Crystal, Space group, Functional, Result
AsIn2P, "P1, #1", PET-OMat-S (machine-learned potential), conventional cell volume 224.2 Å³; number of formula units Z 2
K2Mg2SnTe4, "C2/m, #12", MS1, conventional cell volume 637.6 Å³; number of formula units Z 2
SSi2Zn, "R3m, #160", r2SCAN+rVV10, "conventional cell volume (hexagonal axes, 12 atoms) 238.0 Å³; volume per atom 19.83 Å³"
Al2Te2O7, C2/c, r²SCAN, conventional cell volume 626.1 Å³; number of formula units Z 4
AgCl6LaRb2, "Fm-3m, #225", PET-MAD-S 1.6 (machine-learned potential), conventional cell volume (Z = 4) 1298 Å³
AgCo, "R-3m, #166", MACE-MPA-0 (machine-learned potential), "conventional cell volume (hexagonal axes, 6 atoms) 87.85 Å³"
cesium magnesium trichloride, "R-3m, #166", MACE-MPA-0 (machine-learned potential), "conventional cell volume (hexagonal axes, Z = 9) 1299 Å³"
Ru10TaTi, "Pmmm, #47", r²SCAN, conventional cell volume (Z = 1) 170.2 Å³